Computed values

A tellurium interstitial in defect chalcopyrite zinc gallium telluride in I$\bar{4}$ was studied in r2SCAN+rVV10 with HSE06 band edges (remark: further charges may be stable), where its transition level above valence band (+2/0) equals 0.26 eV, its transition level below conduction band (+2/0) equals 1.54 eV, its transition level above valence band (0/-1) equals 1.53 eV and its transition level below conduction band (0/-1) equals 0.28 eV.
Within SevenNet-l3i5 (machine-learned potential), hexagonal ordered Mg$_{0.75}$Cd$_{0.25}$O in P$\bar{6}$m2 is found to have a lowest optical phonon at the zone centre (negative if imaginary) of 110.8 cm⁻¹.